Pd3Te2 [R32] by HSE06 => unit cell volume (hexagonal axes, 15 atoms) 320.2 Å³, volume per atom 21.35 Å³
Cd3Te2Br2 [P42/nmc] by r2SCAN+rVV10 => unit cell volume 457.0 Å³, number of atoms in the cell 14